First-principles data

We ran r²SCAN on Ca3N2 (P63/mmc) and found that its unit cell volume is 191.1 Å³ and its number of atoms in the cell is 10.
When C15H10Se2 (No. 2) is calculated with rVV10, the volume of the unit cell is 587.2 Å³ and the number of formula units Z is 2.
When CuSCN (No. 61) is calculated with optB86b-vdW, the volume of the conventional unit cell (32 atoms) is 515.8 Å³ and the volume per atom is 16.12 Å³.
We ran MACE-MPA-0 (machine-learned potential) on Sr2HfZrO6 (P4/mmm) and found that its cell volume is 144.9 Å³ and its number of formula units Z is 1.
When AlRuO3 (I4/mmm) is calculated with r²SCAN, the unit cell volume (Z = 4) is 210.4 Å³.
We ran PBE+D3(BJ) on Bi2O3 (No. 43) and found that its unit cell volume is 658.8 Å³ and its number of atoms in the cell is 40.
We ran RPBE on ThSi (No. 62) and found that its unit-cell volume is 197.4 Å³ and its number of atoms in the cell is 8.
We ran PET-OMAD-S (machine-learned potential) on Ta3Ga (No. 223) and found that its unit cell volume is 134.7 Å³ and its number of formula units Z is 2.